BaC6 in P63/mmc by r²SCAN => interband part of Im ε(ω) at a photon energy of 3 eV 2.0, interband part of Im ε(ω) at a photon energy of 5 eV 1.9
AuAsCO in P21/m by rVV10 => lowest Γ-point phonon frequency excluding acoustic modes (imaginary reported as negative) 34.41 1/cm
Ni2IrSe4 in Imma by HSE => calculated energy gap 0.00 eV
Cs3K3CaI8 in R-3m by r²SCAN+rVV10 => formation enthalpy -1.74 eV per atom
Zr6Zn23C in Fm-3m by r²SCAN => formation enthalpy -0.36 eV per atom
C15H12BrN3O in P21 by r²SCAN+rVV10 => bulk elastic modulus 11 GPa
LaIrAl4 in Pmma by r²SCAN => ħω_p (intraband, unscreened) 2.29 eV, lowest of the three principal unscreened plasma energies 2.21 eV, position of the lowest plasmon resonance 14.76 eV, total solar absorptance of an opaque surface 44 %, luminous transmittance of a 10 nm thick film 17 %, width of the photon-energy range with hyperbolic dispersion 0.00 eV
antiperovskite La3AlN by r²SCAN => Tc with μ* = 0.10 0.32 K, Tc with μ* = 0.16 0.00 K